Computed values

r2SCAN+rVV10 gives Cu(OH)F in P21/c a phonon free energy F_ph(50 K) of 122 meV atom⁻¹, a phonon free energy F_ph(100 K) of 121 meV atom⁻¹, a phonon free energy F_ph(200 K) of 113 meV atom⁻¹, a phonon free energy F_ph(298 K) of 98 meV atom⁻¹, a phonon free energy F_ph(600 K) of 23 meV atom⁻¹ and a phonon free energy F_ph(1000 K) of -126 meV atom⁻¹.

r2SCAN predicts that tetragonal GaN5O14 in I-4, #82 has an optical dielectric constant calculated with r2SCAN of 2.45.

r2SCAN predicts that tetragonal WCuBa2O6 in I4/mmm, #139 has an effective mass of electrons of 3.40 m_0.

r2SCAN gives triclinic AuAgF5 in P-1, #2 a shortest Au–F bond length of 1.93 Å and a shortest Ag–F bond length of 2.02 Å.

r2SCAN+rVV10 gives rhombohedral Sn3Se4 in R-3m, #166 a real part of the dielectric function at 633 nm of 16 and an optical dielectric constant (imaginary part, 633 nm) of 4.8.

LAK predicts that Pd2AgSn in Fm-3m has a density of states within about 0.2 eV of the Fermi energy of 0.387 states/eV per atom and an average Fermi velocity of 9.497 10⁵ m/s.

HSE06+D3(BJ) predicts that Ti2Pt3S3Se7 in P3m1 (at 4 GPa) has a calculated band gap E_g of 0.0 eV.

r2SCAN gives the (211) surface of tetragonal RuV2B2 in P4/mbm, #127 a surface energy per unit area of 3.0 J m-2.

r2SCAN gives hexagonal perovskite Ir2ZnBa3O9 a mean on-site interatomic force constant (IFC) for Ba of 86 N/m, a mean on-site interatomic force constant (IFC) for Zn of 97 N/m, a mean on-site interatomic force constant (IFC) for Ir of 666 N/m and a mean on-site interatomic force constant (IFC) for O of 158 N/m.

r2SCAN predicts that hexagonal RbGaH2P2O6 in P6_3mc, #186 has an energy above the hull (EAH) of 2 meV atom⁻¹, a cohesive energy of the solid of 4.61 eV per atom and a theoretical density of 3.39 g/cm³.

r2SCAN+rVV10 with HSE06 band edges gives S on the As site (S_As) in monoclinic BaAs2 in Pc, #7 (2a site at (0.72, 0.15, 0.25)) (remark: further charges may be stable) a zero-phonon line (ZPL) for hole capture at q = -1 of 0.55 eV, a reorganization energy for hole capture by the q = -1 defect of 0.23 eV, a mean phonon energy E_ph for capture of a hole by the -1 charge state of 16 meV, a classical energy barrier for hole capture by multiphonon emission at charge -1 of 0.12 eV, a luminescence peak if a centre of charge -1 captures a hole radiatively of 0.33 eV and an emission linewidth at 300 K for hole capture by the -1 charge state of 0.26 eV.

r2SCAN+U+rVV10 gives VTeF2 in P2/c an average volume per atom of 18 Å3/atom.

r2SCAN+rVV10 predicts that Pm-3n Nb3Te(111) on Fm-3m HfO2(111) has a closest atomic contact across the interface of 2.11 Å and an interface dipole Δ of 0.09 eV.

HSE06 predicts that rhombohedral Ba3NaSbO6 in R-3c, #167 has a calculated band gap E_g of 4.7 eV.

r2SCAN gives the (120) surface of triclinic Ir6BiY17O36 in P1, #1 (remark: may be polar) a surface energy per unit area of 1.5 J m-2.

r2SCAN predicts that trigonal Al2SrSi2 in P-3m1, #164 has a formation energy from the elements of -0.4 eV per atom.

r2SCAN + spin-orbit coupling predicts that rhombohedral IrRuSr2O6 in R-3, #148 has an anisotropy constant K of 3.31 MJ/m³, a magnetic anisotropy energy (MAE) of 2.5 meV per magnetic atom, a magnetocrystalline anisotropy field μ₀H_A of 29 T, a magnetic hardness parameter of 7.12, an upper limit of the energy product of 16 kJ/m³ and a spin magnetisation of 0.29 T.

r2SCAN predicts that orthorhombic AuPdHf in Cmmm, #65 has a partial DOS of Hf 5d states at E_F per eV and Hf atom of 0.39, a partial DOS of Pd 4d states at E_F per eV and Pd atom of 0.076 and a partial DOS of Au 5d states at E_F per eV and Au atom of 0.031.

r2SCAN predicts that Ba16Pt3Au5 in Cm has an average volume per atom of 48 Å3/atom.

r2SCAN gives LaCe3Ac4N8 in R-3m a principal EFG component V_zz at the La site of 9.46 ×10²¹ V/m², an asymmetry parameter of the electric field gradient at La of 0.00, a La quadrupolar coupling magnitude of 47.1 MHz and a highest-frequency La NQR line of 10.1 MHz.

r2SCAN predicts that Ba2TiGe2O8 in P4bm has a theoretical density of 4.79 g/cm³, a decomposition energy ΔE_d (compound minus competing phases) of 11 meV atom⁻¹ and a cohesive energy of the solid of 5.68 eV per atom. In experiments on it, the density is 4.89 g/cm³ (fresnoite type, powder, X-ray).

r2SCAN gives orthorhombic AlMg2Ba in Cmcm, #63 a volume-normalized absorption cross section of a small nanosphere in water (400–700 nm) of 17 μm²/μm³ and a volume-normalized absorption cross section of a small nanosphere in water (700–1350 nm) of 5.4 μm²/μm³.

EAM (force field) gives CsCl-type AlCo (+3% (111) biaxial strain, out-of-plane dimension fixed) a lowest q = 0 optical phonon frequency ν_opt (minus sign if imaginary) of 236.1 cm^-1.

r2SCAN gives trigonal RhKCsF6 in P312, #149 a spacing between the uppermost valence band and the next one of like spin of 0.00 eV and a separation of the valence-band edges of the two spin channels of 0.34 eV.

r2SCAN predicts that rhombohedral Nb3HfCa3N8 in R-3m, #166 has an average volume per atom of 13 Å3/atom.

r2SCAN+rVV10 gives SnMo2O7 in C2/c a DOS at E_F of 0.308 per eV per atom.

PBEsol+DMFT predicts that NiWS4 in P2/c has a largest long-lived d-shell local moment in the paramagnetic state of 0.144 μ_B, a largest instantaneous d-shell magnetic moment of 0.989 μ_B and a quasiparticle mass enhancement 1/Z of 1.141.

r2SCAN predicts that monoclinic LiAs in P2_1/c, #14 has a hole effective mass along b of 0.34 m_0, a valence-band hole effective mass at an angle of 13° to the reciprocal axis c* of 0.38 m_0 and a hole effective mass m_h* at 13° from [100] of 1.8 m_0.

r2SCAN+rVV10 with HSE06 band edges gives cubic ZnSe(110) on orthorhombic RbO(011) a valence band offset of ZnSe with respect to RbO of -1.84 eV and a conduction band offset of ZnSe with respect to RbO of -3.00 eV.

r2SCAN+rVV10 predicts that rhombohedral PtMgSr2 in R3m, #160 (remark: metallic, and in good metals electrons carry most of the heat) has a bulk/shear modulus ratio of 2.80, a longitudinal sound velocity of 2.78 km s⁻¹, a transverse speed of sound of 1.37 km s⁻¹, an average elastic wave velocity v_m of 1.53 km s⁻¹, a Debye temp. of 140 K and a κ_ph,min of 0.29 W/(m K).

r2SCAN gives orthorhombic Al5Pt3Zr2 in Cmc2_1, #36 a K_0 of 150 GPa.

r2SCAN predicts that cubic Ge3P4 in P-43m, #215 has a rigidity modulus of 48 GPa and an elastic modulus (E) of 116 GPa.